First-principles data

Formula  Space group  Method  net magnetization [T]  P(EF) [%]
cubic AgCdCr4Se8  No. 216  r2SCAN  0.42  58